DFT results

Within DFT-r2SCAN, a dilute Si solute in Y8CoIn3 [P63mc] (remark: it replaces Co) is found to have a ΔH$_{sol}$ at saturation of 0.61 eV and a volume change of 6.3 Å³ per solute atom.